strontium orthovanadate (R-3m), (10-11) face / r2SCAN meta-GGA / VBM depth below vacuum: 4.96 eV